Task: estimate the VASP (PBEsol with hybrid band edges) result for GaP–GaAs alloy (20% GaAs) doped with Hg to 10^16.5 cm⁻³, grown at 725 °C, anion share 0.5 and a hydrogen partial pressure of 10^−1.5 bar, with a post-growth anneal at 375 °C.
Answer: log10 of the p-type carrier density in 1/cm³ 16.46, log₁₀ of the concentration of compensating charges in cm⁻³ 12.24 and thermodynamic supersaturation -0.0313 eV

Q: What does VASP (PBEsol with hybrid band edges) give for CuGaS2–CuGaSe2 alloy (45% CuGaSe2) doped with Zn to 10^20.7 cm⁻³ and grown at 950 °C at anion share 1 and copper share 1?
A: The log10 of the p-type carrier density in 1/cm³ is 18.14.

Q: What does VASP (PBEsol with hybrid band edges) give for Ta-doped WS2 (10^19.5 cm⁻³) grown at 900 °C with an anion share of 0.75?
A: The log10 of the p-type carrier density in 1/cm³ is 18.14 and the thermodynamic supersaturation is -0.615 eV.

Q: What does VASP (PBEsol with hybrid band edges) give for magnesium-doped CuScO2 with a dopant concentration of 10^20.4 cm⁻³, grown at 1100 °C and a hydrogen partial pressure of 10^0 bar with anion and copper shares of 0.8 and 1 respectively (remark: hydrogen from H2 or its compound with the anion, whichever gives it the lower chemical potential)?
A: The log10 of the p-type carrier density in 1/cm³ is 17.86, the log₁₀ of the concentration of compensating charges in cm⁻³ is 20.37, the log10 concentration at the solubility limit (at./cm³) is 20.81 and the thermodynamic supersaturation is -0.211 eV.

Q: What does VASP (PBEsol with hybrid band edges) give for Cd-doped GaSe (10^17.8 cm⁻³) grown at 650 °C with an anion share of 1?
A: The log10 of the p-type carrier density in 1/cm³ is 16.61, the log₁₀ of the concentration of compensating charges in cm⁻³ is 17.05, the log10 concentration at the solubility limit (at./cm³) is 16.83 and the thermodynamic supersaturation is 0.328 eV.

Task: estimate the VASP (PBEsol) result for Ga-doped 4H-SiC (10^20 cm⁻³) grown at 2150 °C with an anion share of 1.
Answer: log10 of the p-type carrier density in 1/cm³ 19.40, log₁₀ of the concentration of compensating charges in cm⁻³ 16.18 and thermodynamic supersaturation 0.110 eV

Task: estimate the DFT code (r2SCAN) result for Zn-doped Si with a doping level of 10^16.95 cm⁻³ and a growth temperature of 900 °C.
Answer: log10 of the p-type carrier density in 1/cm³ 16.91 and thermodynamic supersaturation 0.296 eV

Task: estimate the VASP (PBEsol) result for GaP grown in a hydrogen ambient (10^−1.5 bar, 800 °C, anion share 0.9) with Mg at a doping level of 10^18.3 cm⁻³ and given a post-growth anneal at 625 °C.
Answer: log10 of the p-type carrier density in 1/cm³ 18.20, acceptor ionisation energy 0.0392 eV and thermodynamic supersaturation -0.00362 eV